DFT results

r²SCAN gives the (310) surface of Nb5S4 (I4/m) a vacuum work function of 3.8 eV. SevenNet-l3i5 (machine-learned potential) predicts that ordered Hf0.25Ti0.75Zn (I4/mmm) (remark: doubtful: it relaxed to a cell whose proportions differ from the given one's by over 8%) has a K_0 of 111 GPa.